First-principles data

revPBE+D3 gives α-MoO₃ (remark: D3 may have made this false) a volume of the unit cell (Z = 4) of 204.8 Å³.

r2SCAN predicts that Tl2PbI3Cl [Cm] has a volume of the unit cell (Z = 2) of 616.8 Å³ and a volume per atom of 44.06 Å³.

PBE predicts that Bi3AlO6 [R3] has a volume of the unit cell (hexagonal axes, 30 atoms) of 438.8 Å³.

LDA predicts that Ca2BiTaO6 [I4/m] has a volume of the unit cell (20 atoms) of 270.7 Å³.

PBEsol predicts that L12 Pd₃Y [Pm3̄m] has a volume of the unit cell of 66.80 Å³ and a number of formula units Z of 1.

PBEsol gives HfO₈SiTi₂ [Cmm2] a volume of the unit cell (24 atoms) of 245.1 Å³.

PBEsol predicts that Ag₃CuO₂ [C2/m] has a volume of the unit cell (12 atoms) of 171.4 Å³.

SevenNet-0 (machine-learned potential) gives GeN₄Si₂ [I4̄2d] a volume of the unit cell (28 atoms) of 289.2 Å³.

r2SCAN predicts that B₄CrW₃ [Imm2] has a volume of the unit cell of 159.4 Å³, a number of atoms in the cell of 16 and a volume per atom of 9.960 Å³.

BEEF-vdW predicts that FeSn2 [I4/mcm] has a volume of the unit cell (12 atoms) of 235.6 Å³.

r2SCAN predicts that AlPSbTl [P3m1] has a volume of the unit cell (4 atoms) of 111.7 Å³.

PET-OMat-S (machine-learned potential) predicts that AgNiAl3 [P3m1] has a volume of the unit cell of 78.39 Å³ and a number of formula units Z of 1.

SevenNet-l3i5 (machine-learned potential) gives YNbO4 [P21] a volume of the unit cell of 150.4 Å³, a number of atoms in the cell of 12 and a volume per atom of 12.54 Å³.

r2SCAN+rVV10 predicts that TiCuSiP [P4/nmm] has a volume of the unit cell of 108.1 Å³ and a number of formula units Z of 2.

optB86b-vdW gives TiTaWRu3 [P3m1] a volume of the unit cell of 90.18 Å³ and a number of formula units Z of 1.

r2SCAN predicts that CdLuTl₅Zr [P4/mmm] has a volume of the unit cell of 194.8 Å³, a number of atoms in the cell of 8 and a volume per atom of 24.35 Å³.

r2SCAN predicts that AuCd₂In₂Rh [P4/mmm] has a volume of the unit cell of 532.3 Å³ and a number of formula units Z of 4.

r2SCAN predicts that Rh₃Sb₄U₃ [I4̄3d] has a volume of the unit cell of 905.6 Å³ and a number of formula units Z of 4.

r2SCAN gives Ag2CdSnS4 [Pmn21] a volume of the unit cell of 393.4 Å³ and a number of formula units Z of 2.

PBE gives AsGaInN [P3m1] a volume of the unit cell (Z = 2) of 158.5 Å³.

r2SCAN predicts that Ge₂LaNi [Cmcm] has a volume of the unit cell of 309.3 Å³ and a number of atoms in the cell of 16.

mBEEF gives AuBiO4 [I-4] a volume of the unit cell of 199.6 Å³ and a number of formula units Z of 2.

LDA predicts that BGaInP₃ [Imm2] has a volume of the unit cell of 216.2 Å³ and a number of atoms in the cell of 12.

r2SCAN+rVV10 gives NaSnAs [P63mc] a volume of the unit cell of 160.5 Å³ and a number of atoms in the cell of 6.

LDA gives Br₄Cs₂Mg [I4/mmm] a volume of the unit cell of 469.4 Å³ and a number of formula units Z of 2.

r2SCAN+rVV10 gives CsTl2LaBr6 [R3] a volume of the unit cell (hexagonal axes, Z = 3) of 1234 Å³.

r2SCAN predicts that UFeB2 [Pnma] has a volume of the unit cell of 178.7 Å³ and a number of atoms in the cell of 16.

r2SCAN+rVV10 gives PaRb₂Se₄Sn [P2/m] a volume of the unit cell (8 atoms) of 254.0 Å³.

vdW-DF-C09 predicts that MgSe [R3m] has a volume of the unit cell (hexagonal axes) of 636.7 Å³, a number of atoms in the cell of 24 and a volume per atom of 26.53 Å³.

PBEsol gives AuCu2SiS4 [I-42m] a volume of the unit cell (Z = 2) of 289.4 Å³.

r2SCAN gives O₃Rb₃Sb [P2₁3] a volume of the unit cell (28 atoms) of 668.9 Å³ and a volume per atom of 23.89 Å³.

SevenNet-0 (machine-learned potential) gives Cu₃Lu₃S₅Se [P31m] a volume of the unit cell of 241.4 Å³ and a number of atoms in the cell of 12.